DFT results

[DFT-PBEsol] Ba₂SbNbO₆ [No. 123]: unit cell volume = 148.7 Å³, number of formula units Z = 1
[DFT-HSE06] GaAl3PAs3 [Cm]: cell volume (16 atoms) = 356.8 Å³
[DFT-r2SCAN] As [No. 221]: cell volume (1 atom) = 19.81 Å³, volume per atom = 19.81 Å³
[vdW-DF-cx] SnPt₄S₃Se₇ [No. 156]: cell volume V (15 atoms) = 304.8 Å³
[DFT-PBEsol] Ba₂Cu₃P₃ [No. 71]: unit cell volume (32 atoms) = 614.1 Å³
[GFN1-xTB (tight binding)] GaAl3As3Bi [R3m]: volume of the conventional unit cell (hexagonal axes) = 619.5 Å³, number of formula units Z = 3
[DFT-r2SCAN] ZnCuSi [F-43m]: unit cell volume = 179.5 Å³, number of formula units Z = 4, volume per atom = 14.96 Å³
[DFT-HSE06] Ag₂MgGeTe₄ [No. 121]: volume of the unit cell (Z = 2) = 513.6 Å³
[DFT-r2SCAN] Ca₄Co₃C₅ [No. 2]: unit cell volume (12 atoms) = 189.2 Å³
[PET-OMat-S (machine-learned potential)] PbCaTi₂O₆ [No. 123]: cell volume V = 121.3 Å³, number of formula units Z = 1
[MACE-MPA-0 (machine-learned potential)] Fe2Pt5Ni3 [C2/m]: unit-cell volume (Z = 2) = 274.5 Å³, volume per atom = 13.72 Å³
[DFT-PBEsol] InGa4N5 [I-4]: unit cell volume = 241.9 Å³, number of atoms in the cell = 20